r2SCAN run on RbKRhF6 (space group #156) finished: antiferromagnetic ordering temperature = 3.9 K, TMF = 9.0 K, TCW = -7.0 K, magnon bandwidth = 4.9 meV, max. magnon speed = 2.9 km s⁻¹, lowest spin-wave speed c_min = 0.92 km s⁻¹
r2SCAN run on Zr8Pt3Ag (space group #123) finished: interband contribution to ε2 at 3 eV = 14, interband contribution to ε2 at 5 eV = 13
HSE06+BSE run on YLuPAsO8 (space group I-4m2), on the lattice of YLuVAsO8 (remark: doubtful) finished: binding energy E_bind of the lowest momentum-direct exciton = 0.850 eV, real part of the complex refractive index at 589 nm with excitonic effects = 1.872
HSE06 run on Cu2ZnSn0.875Ge0.125S4 (space group #82), random substitutional alloy finished: calculated electronic band gap = 1.4 eV
HSE03 run on Fr2AgGaF6 (space group #225), under biaxial strain of +1.5% in the (111) plane finished: lowest ω_opt(Γ) (< 0 if imaginary) = 53.80 1/cm
r2SCAN+rVV10 run on CoPtS4 (space group #10) finished: 3d-projected electron count per Co site in the occupied bands = 7.6, barycentre of the filled part of the Co 3d band referenced to the Fermi energy = -1.80 eV, 5d-projected electron count per Pt site in the occupied bands = 8.2, barycentre of the filled part of the Pt 5d band referenced to the Fermi energy = -4.22 eV, 3p-projected electron count per S site in the occupied bands = 4.4, barycentre of the filled part of the S 3p band referenced to the Fermi energy = -3.67 eV
r2SCAN run on Ti2RhPd (space group #123) finished: antiferromagnetic ordering temperature = 143 K, TMF = 257 K, TCW = 168 K, magnon bandwidth = 497 meV, max. magnon speed = 23 km s⁻¹
r2SCAN run on HfNb3C4 (space group #65) finished: bulk modulus B0 = 296 GPa
r2SCAN run on Ni4PdPt (space group #25) finished: largest local moment = 0.95 μ_B, magnetization = 0.65 T, magnitude of the spin polarization at the Fermi level = 77 %, energy gain of the FM state over the most stable alternative spin configuration = 20 meV per magnetic atom
r2SCAN run on MgThUO6 (space group P-31c) finished: magnitude of e²qQ/h at the O site = 0.827 MHz, max. NQR freq. (O) = 0.226 MHz
r2SCAN+U run on Ba3MnSb2O9 (space group #15) finished: mean atomic volume = 15 Å³/atom
PBEsol run on CaLa2Ga (space group #99) finished: heat of formation = -0.2 eV per atom
r2SCAN run on WAl4 (space group #8) finished: Bader partial charge averaged over W sites = -4.46 e, Bader partial charge averaged over Al sites = 1.11 e
r2SCAN+rVV10 with HSE06 band edges run on C10H10N2S6Zn (space group #15), Va_Zn defect (remark: further charges may be stable) finished: zero-phonon line (ZPL) for hole capture at q = -1 = 2.82 eV
r2SCAN+rVV10 run on C25H27N3O4 (space group P1) finished: energy above the convex hull = 216 meV per atom, cohesion energy = 4.91 eV per atom, density = 1.33 g cm⁻³
r2SCAN run on YSeS (space group #14) finished: elastic modulus c44 = 62.0 GPa, elastic modulus c55 = 34.6 GPa, elastic modulus c66 = 38.6 GPa, elastic modulus c15 = -1.0 GPa, elastic modulus c25 = 2.7 GPa, elastic modulus c35 = 3.5 GPa
r2SCAN run on ScTi4Se8 (space group #5) finished: D(EF) = 0.076 per eV per atom
r2SCAN+rVV10 run on Ra2CuO2Cl (space group #166) finished: VB1–VB2 splitting = 0.00 eV
r2SCAN+rVV10 run on Y2Te2S (space group P-4m2) finished: net magnetization = 0.0 μ_B/atom
r2SCAN with HSE06 band edges run on Ba3Zr2O7 (space group I4/mmm), K on Ba's site, site 4e at 0 0 0.19 finished: free-to-bound emission linewidth at 300 K (electron capture in charge state 0) = 0.63 eV
r2SCAN+rVV10+SOC run on Heusler MgPd2Sb, Sn_Sb defect, substituted fraction x = 1/8 finished: average DOS within approximately ±0.4 eV of the Fermi level = 0.312 states/eV per atom
r2SCAN run on Ti3Ir4Zn (space group Pmma) finished: reflectance trough wavelength = 700 nm, reflectance at the dip = 52 %
r2SCAN run on YSc2Zn6 (space group #191) finished: unscreened plasma frequency = 5.13 eV, root-mean-square Fermi velocity = 5.82 ×10⁵ m/s, ρλ = 11.4 ×10⁻¹⁶ Ω m², lowest Drude plasma frequency = 4.34 eV, ωp,max = 6.43 eV, electrical resistivity times electron mean free path (ρ·λ) for transport along the best axis = 7.29 ×10⁻¹⁶ Ω m²
r2SCAN+rVV10 run on AgRh2F12 (space group P-1) finished: one-dimensional r.m.s. amplitude of vibration of silver atoms at 298 K = 0.138 Å, one-dimensional r.m.s. amplitude of vibration of rhodium atoms at 298 K = 0.139 Å, one-dimensional r.m.s. amplitude of vibration of fluorine atoms at 298 K = 0.175 Å